At the GGA-PBEsol level, BaNiGe$_2$ in R-3m, No. 166 shows a unit cell volume (hexagonal axes) of 257.1 Å³, a number of atoms in the cell of 12 and a volume per atom of 21.43 Å³. At the r²SCAN level, KBa2O6Br in R-3 shows a unit cell volume (hexagonal axes) of 453.3 Å³, a number of formula units Z of 3 and a volume per atom of 15.11 Å³. At the r2SCAN+D3(BJ)-ATM level, Cs$_3$Na$_3$H$_4$F$_2$ in Amm2, No. 38 shows a unit cell volume of 542.2 Å³ and a number of formula units Z of 2. At the GGA-PBEsol level, cubic Laves phase lanthanum dialuminide in Fd-3m, No. 227 shows a unit cell volume of 524.0 Å³ and a number of atoms in the cell of 24.